We ran r²SCAN on Bi$_2$FeSc$_6$ (P$\bar{6}$2m) (remark: metallic, and in good metals electrons carry most of the heat) and found that its bulk over shear modulus is 1.61, its longitudinal sound speed is 4.62 km/s, its transverse sound speed is 2.69 km/s, its mean sound speed is 2.99 km/s, its Debye temperature is 312 K and its minimum lattice thermal conductivity is 0.69 W/(m K).

We ran r²SCAN on ScRhPdGa (I-4m2) (remark: metallic, and in good metals electrons carry most of the heat) and found that its bulk over shear modulus is 2.61, its longitudinal sound speed is 5.26 km/s, its transverse sound speed is 2.65 km/s, its mean sound speed is 2.97 km/s, its Debye temperature is 356 K and its minimum lattice thermal conductivity is 0.95 W/(m K).

We ran r²SCAN on ytterbium dodecaboride (Fm$\bar{3}$m) and found that its bulk over shear modulus is 1.05, its longitudinal sound speed is 10.0 km/s, its transverse sound speed is 6.51 km/s, its mean sound speed is 7.14 km/s, its Debye temperature is 1063 K and its minimum lattice thermal conductivity is 3.2 W/(m K). Experimentally, YbB12 (Fm-3m) has a Debye temperature of 1187 K.

We ran r²SCAN on Co$_2$Fe (P$\bar{3}$m1) (remark: metallic, and in good metals electrons carry most of the heat) and found that its bulk over shear modulus is 2.00, its longitudinal sound speed is 6.25 km/s, its transverse sound speed is 3.42 km/s, its mean sound speed is 3.81 km/s, its Debye temperature is 507 K and its minimum lattice thermal conductivity is 1.5 W/(m K).

When OsLi$_4$H$_6$ (R$\bar{3}$c) is calculated with r²SCAN, the bulk over shear modulus is 0.79, the longitudinal sound speed is 3.63 km/s, the transverse sound speed is 2.49 km/s, the mean sound speed is 2.71 km/s, the Debye temperature is 390 K and the minimum lattice thermal conductivity is 1.1 W/(m K).

When VCr$_3$AlS$_8$ (R3m) is calculated with r²SCAN, the bulk over shear modulus is 1.67, the longitudinal sound speed is 5.98 km/s, the transverse sound speed is 3.45 km/s, the mean sound speed is 3.83 km/s, the Debye temperature is 433 K and the minimum lattice thermal conductivity is 1.0 W/(m K).

When WTaMnO$_6$ (P4$_2$nm) is calculated with r2SCAN+U, the bulk over shear modulus is 2.24, the longitudinal sound speed is 6.20 km/s, the transverse sound speed is 3.28 km/s, the mean sound speed is 3.67 km/s, the Debye temperature is 481 K and the minimum lattice thermal conductivity is 1.4 W/(m K).

We ran r2SCAN+rVV10 on Ge2Sb2Se5 (P-3m1) and found that its bulk over shear modulus is 1.59, its longitudinal sound speed is 3.28 km/s, its transverse sound speed is 1.92 km/s, its mean sound speed is 2.13 km/s, its Debye temperature is 215 K and its minimum lattice thermal conductivity is 0.46 W/(m K).

When Cd$_2$OSe (Cmc2$_1$) is calculated with r²SCAN, the bulk over shear modulus is 5.97, the longitudinal sound speed is 3.67 km/s, the transverse sound speed is 1.36 km/s, the mean sound speed is 1.54 km/s, the Debye temperature is 168 K and the minimum lattice thermal conductivity is 0.48 W/(m K).

When Co$_3$FeY$_2$Si$_4$ (P$\bar{4}$m2) is calculated with r²SCAN (remark: metallic, and in good metals electrons carry most of the heat), the bulk over shear modulus is 1.44, the longitudinal sound speed is 7.08 km/s, the transverse sound speed is 4.25 km/s, the mean sound speed is 4.70 km/s, the Debye temperature is 574 K and the minimum lattice thermal conductivity is 1.5 W/(m K).

When KBCF6 (P21/c) is calculated with r²SCAN, the bulk over shear modulus is 2.28, the longitudinal sound speed is 3.46 km/s, the transverse sound speed is 1.82 km/s, the mean sound speed is 2.04 km/s, the Debye temperature is 257 K and the minimum lattice thermal conductivity is 0.71 W/(m K).

When Y2Ni2Ga (C2/c) is calculated with r²SCAN (remark: metallic, and in good metals electrons carry most of the heat), the bulk over shear modulus is 2.66, the longitudinal sound speed is 4.69 km/s, the transverse sound speed is 2.35 km/s, the mean sound speed is 2.63 km/s, the Debye temperature is 297 K and the minimum lattice thermal conductivity is 0.75 W/(m K).